Computed values

[r2SCAN+rVV10 with HSE06 band edges] YSbSe3 (P21/m, no. 11), interstitial antimony (Sb_i) (remark: further charges may be stable): ZPL (e⁻ capture at q = +1) = 0.68 eV, Franck–Condon relaxation energy on electron trapping by the +1 charge state = 0.61 eV
[r2SCAN+rVV10 with HSE06 band edges] ordered CdTe0.75S0.25 (Pmm2, no. 25), fluorine incorporated on the sulfur sublattice (F_S): ZPL (h⁺ capture at q = -1) = 0.83 eV, reorganization energy for hole capture by the q = -1 defect = 0.38 eV, average phonon energy for hole capture in charge state -1 = 17 meV, lower limit of the Huang-Rhys parameter for hole capture at q = -1 = 22.6, classical barrier for nonradiative hole capture in charge state -1 = 0.13 eV, peak emission energy E_em for hole capture at charge -1 (if radiative) = 0.45 eV
[r2SCAN with HSE06 band edges] Ca5Si2O8(CO3) (P21/c), interstitial Ca (remark: further charges may be stable): ZPL (h⁺ capture at q = +1) = 3.96 eV, reorganization energy for hole capture by the q = +1 defect = 2.46 eV, average phonon energy for hole capture in charge state +1 = 89 meV, lower limit of the Huang-Rhys parameter for hole capture at q = +1 = 27.7, peak emission energy E_em for hole capture at charge +1 (if radiative) = 1.50 eV
[r2SCAN with HSE06 band edges] IrSb2 (P21/c, no. 14), nitrogen incorporated on the antimony sublattice (N_Sb), site 4e at 0.16 0.64 0.32 (remark: further charges may be stable): ZPL (e⁻ capture at q = +1) = 0.55 eV, Franck–Condon relaxation energy on electron trapping by the +1 charge state = 0.26 eV, average vibrational quantum for electron capture by a centre of charge +1 = 41 meV, Huang–Rhys factor (lower bound) for electron capture in the +1 charge state = 6.3, classical barrier for electron capture by multiphonon emission at a center of charge +1 = 0.08 eV
[r2SCAN+rVV10 with HSE06 band edges] 2H-MoSe2, rhenium incorporated on the molybdenum sublattice (Re_Mo) (remark: The perfect crystal gains by a distortion that a defect or a carrier set off in another calculation, so it is probably unstable at 0 K, and these numbers are for the undistorted form): ZPL (h⁺ capture at q = 0) = 0.97 eV, reorganization energy for hole capture by the q = 0 defect = 0.18 eV, average phonon energy for hole capture in charge state 0 = 19 meV, lower limit of the Huang-Rhys parameter for hole capture at q = 0 = 9.4, classical barrier for nonradiative hole capture in charge state 0 = 0.85 eV, peak emission energy E_em for hole capture at charge 0 (if radiative) = 0.79 eV
[r2SCAN with HSE06 band edges] MgSe2O5 (Pbcn, no. 60), promethium incorporated on the magnesium sublattice (Pm_Mg) (remark: further charges may be stable): ZPL (h⁺ capture at q = -1) = 2.91 eV, reorganization energy for hole capture by the q = -1 defect = 1.57 eV, average phonon energy for hole capture in charge state -1 = 43 meV, classical barrier for nonradiative hole capture in charge state -1 = 0.29 eV, peak emission energy E_em for hole capture at charge -1 (if radiative) = 1.34 eV, FWHM at 300 K of the luminescence from hole capture by a centre of charge -1 = 0.74 eV
[r2SCAN+rVV10 with HSE06 band edges] C10H18N2O8Zn (P21/c, no. 14), hydrogen vacancy (V_H), site 4e at 0.16 0.24 0.94: ZPL (h⁺ capture at q = -1) = 3.14 eV, reorganization energy for hole capture by the q = -1 defect = 1.23 eV, average phonon energy for hole capture in charge state -1 = 114 meV, classical barrier for nonradiative hole capture in charge state -1 = 0.75 eV, peak emission energy E_em for hole capture at charge -1 (if radiative) = 1.91 eV, FWHM at 300 K of the luminescence from hole capture by a centre of charge -1 = 0.89 eV
[r2SCAN with HSE06 band edges] ZrGeO4 (I41/a, no. 88), aluminum incorporated on the germanium sublattice (Al_Ge): ZPL (e⁻ capture at q = 0) = 4.72 eV, average vibrational quantum for electron capture by a centre of charge 0 = 57 meV, Huang–Rhys factor (lower bound) for electron capture in the 0 charge state = 20.1, classical barrier for electron capture by multiphonon emission at a center of charge 0 = 2.77 eV, luminescence peak if a centre of charge 0 captures an electron radiatively = 3.57 eV
[r2SCAN with HSE06 band edges] LaV2O9I (Pbcm, no. 57), interstitial lanthanum (La_i) (remark: further charges may be stable): ZPL (h⁺ capture at q = +2) = 2.45 eV, reorganization energy for hole capture by the q = +2 defect = 0.52 eV, average phonon energy for hole capture in charge state +2 = 78 meV, lower limit of the Huang-Rhys parameter for hole capture at q = +2 = 6.6, classical barrier for nonradiative hole capture in charge state +2 = 1.80 eV, peak emission energy E_em for hole capture at charge +2 (if radiative) = 1.93 eV
[r2SCAN with HSE06 band edges] MgCu2SiTeSe3 (Cm, no. 8), selenium vacancy (V_Se), site 2a at 0.89 0 0.74 (remark: further charges may be stable): ZPL (e⁻ capture at q = +2) = 1.07 eV, Franck–Condon relaxation energy on electron trapping by the +2 charge state = 0.18 eV, average vibrational quantum for electron capture by a centre of charge +2 = 28 meV, Huang–Rhys factor (lower bound) for electron capture in the +2 charge state = 6.2, classical barrier for electron capture by multiphonon emission at a center of charge +2 = 1.15 eV, luminescence peak if a centre of charge +2 captures an electron radiatively = 0.90 eV
[r2SCAN with HSE06 band edges] Ba4NaSb3O12 (Im-3m, no. 229), nitrogen incorporated on the oxygen sublattice (N_O), site 12d at 0.25 0 0.5: ZPL (h⁺ capture at q = -1) = 2.00 eV, reorganization energy for hole capture by the q = -1 defect = 1.02 eV, average phonon energy for hole capture in charge state -1 = 42 meV, lower limit of the Huang-Rhys parameter for hole capture at q = -1 = 24.5, classical barrier for nonradiative hole capture in charge state -1 = 0.24 eV, peak emission energy E_em for hole capture at charge -1 (if radiative) = 0.99 eV
[r2SCAN with HSE06 band edges] BaGeTeO6 (P-6c2), Ba vacancy: ZPL (e⁻ capture at q = -1) = 3.08 eV, Franck–Condon relaxation energy on electron trapping by the -1 charge state = 1.71 eV, average vibrational quantum for electron capture by a centre of charge -1 = 64 meV, Huang–Rhys factor (lower bound) for electron capture in the -1 charge state = 26.7, classical barrier for electron capture by multiphonon emission at a center of charge -1 = 0.28 eV, luminescence peak if a centre of charge -1 captures an electron radiatively = 1.38 eV
[r2SCAN with HSE06 band edges] monoclinic ZrO2 (P21/c), P on Zr's site: ZPL (h⁺ capture at q = -1) = 2.79 eV, average phonon energy for hole capture in charge state -1 = 74 meV
[r2SCAN+rVV10 with HSE06 band edges] AlCdAgTe3 (Cm, no. 8), tellurium vacancy (V_Te), site 2a at 0.5 0 0.26: ZPL (h⁺ capture at q = -1) = 0.76 eV, reorganization energy for hole capture by the q = -1 defect = 0.15 eV, average phonon energy for hole capture in charge state -1 = 22 meV, classical barrier for nonradiative hole capture in charge state -1 = 0.64 eV, peak emission energy E_em for hole capture at charge -1 (if radiative) = 0.61 eV, FWHM at 300 K of the luminescence from hole capture by a centre of charge -1 = 0.21 eV
[r2SCAN with HSE06 band edges] RhGeTe (Pbca, no. 61), rhodium vacancy (V_Rh): ZPL (h⁺ capture at q = 0) = 0.38 eV, reorganization energy for hole capture by the q = 0 defect = 0.06 eV, peak emission energy E_em for hole capture at charge 0 (if radiative) = 0.32 eV, FWHM at 300 K of the luminescence from hole capture by a centre of charge 0 = 0.13 eV
[DFT-HSE06] 4H-SiC, iron incorporated on the carbon sublattice (Fe_C), site 2a at 0 0 0.19 (remark: further charges may be stable): ZPL (h⁺ capture at q = 0) = 1.91 eV, reorganization energy for hole capture by the q = 0 defect = 0.50 eV, average phonon energy for hole capture in charge state 0 = 71 meV, lower limit of the Huang-Rhys parameter for hole capture at q = 0 = 7.0, peak emission energy E_em for hole capture at charge 0 (if radiative) = 1.41 eV
[r2SCAN with HSE06 band edges] Ta3La2O8S2 (Pnnm, no. 58), hydrogen at an interstitial site (H_i): ZPL (e⁻ capture at q = +1) = 1.01 eV, Franck–Condon relaxation energy on electron trapping by the +1 charge state = 0.69 eV, average vibrational quantum for electron capture by a centre of charge +1 = 32 meV, Huang–Rhys factor (lower bound) for electron capture in the +1 charge state = 21.2, classical barrier for electron capture by multiphonon emission at a center of charge +1 = 0.04 eV
[r2SCAN with HSE06 band edges] monoclinic Al2Y4O9, oxygen vacancy (V_O), site 4e at 0.08 0.51 0.39 (remark: further charges may be stable): ZPL (h⁺ capture at q = +1) = 3.53 eV, average phonon energy for hole capture in charge state +1 = 46 meV, peak emission energy E_em for hole capture at charge +1 (if radiative) = 2.25 eV
[r2SCAN with HSE06 band edges] Bi6O8S (R-3, no. 148), oxygen vacancy (V_O), site 6c at 0 0 0.4 (remark: further charges may be stable; The perfect crystal gains by a distortion that a defect or a carrier set off in another calculation, so it is probably unstable at 0 K, and these numbers are for the undistorted form): ZPL (h⁺ capture at q = 0) = 2.34 eV, reorganization energy for hole capture by the q = 0 defect = 0.60 eV, average phonon energy for hole capture in charge state 0 = 36 meV, classical barrier for nonradiative hole capture in charge state 0 = 1.26 eV, peak emission energy E_em for hole capture at charge 0 (if radiative) = 1.74 eV, FWHM at 300 K of the luminescence from hole capture by a centre of charge 0 = 0.45 eV
[r2SCAN with HSE06 band edges] Ti4Ba2O9F2 (C2/m, no. 12), chromium incorporated on the titanium sublattice (Cr_Ti), site 4i at 0.17 0 0.23 (remark: further charges may be stable): ZPL (e⁻ capture at q = +1) = 2.14 eV, Franck–Condon relaxation energy on electron trapping by the +1 charge state = 0.95 eV, average vibrational quantum for electron capture by a centre of charge +1 = 82 meV, Huang–Rhys factor (lower bound) for electron capture in the +1 charge state = 11.6, classical barrier for electron capture by multiphonon emission at a center of charge +1 = 0.38 eV, luminescence peak if a centre of charge +1 captures an electron radiatively = 1.19 eV
[r2SCAN with HSE06 band edges] chalcopyrite SnBeAs2 (I-42d, no. 122), chromium incorporated on the tin sublattice (Cr_Sn): ZPL (e⁻ capture at q = 0) = 0.80 eV, Franck–Condon relaxation energy on electron trapping by the 0 charge state = 0.19 eV, average vibrational quantum for electron capture by a centre of charge 0 = 32 meV, Huang–Rhys factor (lower bound) for electron capture in the 0 charge state = 6.0, classical barrier for electron capture by multiphonon emission at a center of charge 0 = 0.48 eV, luminescence peak if a centre of charge 0 captures an electron radiatively = 0.61 eV
[r2SCAN with HSE06 band edges] Sr2Zr3O8 (C2/m), Sr vacancy: ZPL (e⁻ capture at q = -1) = 3.97 eV, Franck–Condon relaxation energy on electron trapping by the -1 charge state = 1.51 eV, average vibrational quantum for electron capture by a centre of charge -1 = 54 meV, Huang–Rhys factor (lower bound) for electron capture in the -1 charge state = 28.1, classical barrier for electron capture by multiphonon emission at a center of charge -1 = 1.00 eV, luminescence peak if a centre of charge -1 captures an electron radiatively = 2.46 eV
[r2SCAN with HSE06 band edges] Y2SiO5 (P21/c), interstitial O (remark: further charges may be stable): ZPL (e⁻ capture at q = 0) = 3.60 eV, Franck–Condon relaxation energy on electron trapping by the 0 charge state = 3.78 eV
[r2SCAN with HSE06 band edges] Mg2AsN3 (Cmc21, no. 36), magnesium vacancy (V_Mg) (remark: further charges may be stable): ZPL (e⁻ capture at q = -1) = 2.24 eV, Franck–Condon relaxation energy on electron trapping by the -1 charge state = 0.84 eV, average vibrational quantum for electron capture by a centre of charge -1 = 67 meV, Huang–Rhys factor (lower bound) for electron capture in the -1 charge state = 12.6, classical barrier for electron capture by multiphonon emission at a center of charge -1 = 0.59 eV, luminescence peak if a centre of charge -1 captures an electron radiatively = 1.40 eV
[r2SCAN with HSE06 band edges] GaNi2Ti2Sb (I-42d, no. 122), carbon incorporated on the antimony sublattice (C_Sb) (remark: further charges may be stable): ZPL (e⁻ capture at q = 0) = 0.55 eV, Franck–Condon relaxation energy on electron trapping by the 0 charge state = 0.36 eV, average vibrational quantum for electron capture by a centre of charge 0 = 20 meV, Huang–Rhys factor (lower bound) for electron capture in the 0 charge state = 17.6, classical barrier for electron capture by multiphonon emission at a center of charge 0 = 0.03 eV
[r2SCAN with HSE06 band edges] MgSr2H6 (P-3m1, no. 164), chromium incorporated on the magnesium sublattice (Cr_Mg): ZPL (e⁻ capture at q = +4) = 2.32 eV, Franck–Condon relaxation energy on electron trapping by the +4 charge state = 1.16 eV, average vibrational quantum for electron capture by a centre of charge +4 = 63 meV, Huang–Rhys factor (lower bound) for electron capture in the +4 charge state = 18.3, classical barrier for electron capture by multiphonon emission at a center of charge +4 = 0.29 eV, luminescence peak if a centre of charge +4 captures an electron radiatively = 1.16 eV
[r2SCAN+rVV10 with HSE06 band edges] ScLiCs2Cl6 (R-3m, no. 166), lithium vacancy (V_Li) (remark: further charges may be stable): ZPL (e⁻ capture at q = 0) = 3.98 eV, Franck–Condon relaxation energy on electron trapping by the 0 charge state = 1.66 eV, average vibrational quantum for electron capture by a centre of charge 0 = 28 meV, Huang–Rhys factor (lower bound) for electron capture in the 0 charge state = 60.0, classical barrier for electron capture by multiphonon emission at a center of charge 0 = 0.81 eV, luminescence peak if a centre of charge 0 captures an electron radiatively = 2.32 eV
[r2SCAN with HSE06 band edges] BaTe4O9 (C2/c, no. 15), chlorine incorporated on the oxygen sublattice (Cl_O), site 8f at 0.11 0.26 0.43: ZPL (h⁺ capture at q = -1) = 2.23 eV, reorganization energy for hole capture by the q = -1 defect = 1.00 eV, average phonon energy for hole capture in charge state -1 = 44 meV, classical barrier for nonradiative hole capture in charge state -1 = 0.38 eV, peak emission energy E_em for hole capture at charge -1 (if radiative) = 1.23 eV, FWHM at 300 K of the luminescence from hole capture by a centre of charge -1 = 0.59 eV
[r2SCAN with HSE06 band edges] Ba3Nb2O18P4 (P-1, no. 2), nitrogen incorporated on the oxygen sublattice (N_O), site 2i at 0.05 0.19 0.22: ZPL (e⁻ capture at q = 0) = 2.86 eV, Franck–Condon relaxation energy on electron trapping by the 0 charge state = 1.41 eV, average vibrational quantum for electron capture by a centre of charge 0 = 74 meV, Huang–Rhys factor (lower bound) for electron capture in the 0 charge state = 19.0, classical barrier for electron capture by multiphonon emission at a center of charge 0 = 0.37 eV, luminescence peak if a centre of charge 0 captures an electron radiatively = 1.45 eV
[r2SCAN with HSE06 band edges] WO3 (P-421m), S on O's site, site 4e at 0.24 0.74 0.51 (remark: further charges may be stable; The perfect crystal gains by a distortion that a defect or a carrier set off in another calculation, so it is probably unstable at 0 K, and these numbers are for the undistorted form): ZPL (h⁺ capture at q = 0) = 1.89 eV, reorganization energy for hole capture by the q = 0 defect = 0.94 eV, average phonon energy for hole capture in charge state 0 = 58 meV, lower limit of the Huang-Rhys parameter for hole capture at q = 0 = 16.1, classical barrier for nonradiative hole capture in charge state 0 = 0.24 eV, peak emission energy E_em for hole capture at charge 0 (if radiative) = 0.95 eV
[r2SCAN with HSE06 band edges] Ca4AsPO (I4mm), C on As's site: ZPL (e⁻ capture at q = 0) = 1.11 eV, Franck–Condon relaxation energy on electron trapping by the 0 charge state = 0.44 eV, average vibrational quantum for electron capture by a centre of charge 0 = 32 meV, Huang–Rhys factor (lower bound) for electron capture in the 0 charge state = 13.6, classical barrier for electron capture by multiphonon emission at a center of charge 0 = 0.26 eV, luminescence peak if a centre of charge 0 captures an electron radiatively = 0.67 eV
[r2SCAN with HSE06 band edges] CaBa2C6O6N6 (R-3, no. 148), lanthanum incorporated on the calcium sublattice (La_Ca) (remark: further charges may be stable): ZPL (h⁺ capture at q = -1) = 4.91 eV, reorganization energy for hole capture by the q = -1 defect = 1.37 eV, average phonon energy for hole capture in charge state -1 = 97 meV, classical barrier for nonradiative hole capture in charge state -1 = 2.29 eV, peak emission energy E_em for hole capture at charge -1 (if radiative) = 3.54 eV, FWHM at 300 K of the luminescence from hole capture by a centre of charge -1 = 0.88 eV